With r2SCAN, we obtain for tetragonal Sc<sub>2</sub>PdIn<sub>8</sub> [P4/mmm, #123] a PDOS(E<sub>F</sub>) of scandium 3d orbitals per eV per atom of Sc of 0.62, a PDOS(E<sub>F</sub>) of palladium 4d orbitals per eV per atom of Pd of 0.17, a PDOS(E<sub>F</sub>) of indium 5s orbitals per eV per atom of In of 0.11 and a PDOS(E<sub>F</sub>) of indium 5p orbitals per eV per atom of In of 0.22.